{"formula": "YAgGa6", "sg": "P4/mmm", "xc": "DFT (r2SCAN)", "volume [Å³ per atom]": 19}